First-principles data

formula & symmetry & theory & result \\
\hline
Zr$_{3}$AlSe & Cmcm & HSEsol & conventional cell volume (Z = 4) 416.5 Å³; volume per atom 20.83 Å³ \\
Pb$_{2}$SSe & Imma & PET-OMAD-S (machine-learned potential) & unit cell volume 866.6 Å³; number of formula units Z 8 \\
L10 NiFe & P4/mmm & GGA-PBE & unit-cell volume 22.72 Å³; number of formula units Z 1 \\
Nb$_{3}$Co$_{8}$Zn & P3m1 & GGA-PBEsol & cell volume (Z = 1) 143.9 Å³ \\